DFT results

[HSE06] C-type lutetium pyrosilicate, Lu 4d5/2 core level: E_B referred to the valence-band maximum (VBM) = 187.99 eV
[r²SCAN] V2Fe3Si in P63/mmc: EFG tensor eigenvalue V_zz for V = -0.98 ×10²¹ V/m², EFG asymmetry (V) = 0.00, magnitude of e²qQ/h at the V site = 1.23 MHz, maximum vanadium nuclear quadrupole resonance (NQR) frequency = 0.264 MHz, EFG tensor eigenvalue V_zz for Fe = -5.11 ×10²¹ V/m², EFG asymmetry (Fe) = 0.14
[r2SCAN+rVV10] ordered MgTe0.5Se0.5 in P3m1, at 300 K: κ_L along a in a single 100 nm grain = 6.7 W m⁻¹ K⁻¹, κ_L ∥ b (within one 100 nm grain) = 6.7 W m⁻¹ K⁻¹, κ_L ∥ c (within one 100 nm grain) = 4.7 W m⁻¹ K⁻¹
[r2SCAN+rVV10] C30H22Cl4CuN8O4 in P-1: N 2p electron count per atom (filled states) = 3.2, N 2p-band center vs. VBM (occupied states) = -4.92 eV, H 1s electron count per atom (filled states) = 0.7, H 1s-band center vs. VBM (occupied states) = -5.68 eV, Cl 3p electron count per atom (filled states) = 5.0, Cl 3p-band center vs. VBM (occupied states) = -3.63 eV
[r²SCAN] GaMo4Te4Se4 in F-43m: mean Ga Bader volume = 17.1 Å³, mean Mo Bader volume = 15.0 Å³, mean Te Bader volume = 31.1 Å³, mean Se Bader volume = 26.9 Å³
[r²SCAN] HfCo2P2 in I4/mmm: magnitude of e²qQ/h at the Co site = 15.9 MHz, maximum cobalt nuclear quadrupole resonance (NQR) frequency = 3.41 MHz, EFG tensor eigenvalue V_zz for P = 4.26 ×10²¹ V/m², EFG asymmetry (P) = 0.00
[r2SCAN+rVV10] inverse perovskite Nd3PbN: 5d-projected local density of states at the Fermi level per eV per neodymium atom = 0.83, 6s-projected local density of states at the Fermi level per eV per lead atom = 0.023, 6p-projected local density of states at the Fermi level per eV per lead atom = 0.17, 2p-projected local density of states at the Fermi level per eV per nitrogen atom = 0.076
[r²SCAN] LaRh4Cu in P-6m2: electronic density of states at the Fermi level N(E_F) = 0.85 per eV per atom
[r²SCAN] Ni7Si2P5 in Pbcn: EFG tensor eigenvalue V_zz for Si = -4.50 ×10²¹ V/m², EFG asymmetry (Si) = 0.83
[r²SCAN] Mn2FeCo in P4mm: magnetic moment = 0.00 μB per atom
[r2SCAN+rVV10] ZnScInSe3 in Cmcm (remark: without LO-TO splitting): highest phonon wavenumber at q = 0 (without LO–TO splitting) = 265 cm^-1
[r2SCAN+SOC] cubic SrVO3: mean density of states in a window of roughly ±0.2 eV centred on E_F = 0.294 states/eV per atom, highest spin magnetic moment among all atomic sites = 1.014 μ_B, maximum magnitude of the site-projected orbital moment = 0.023 μ_B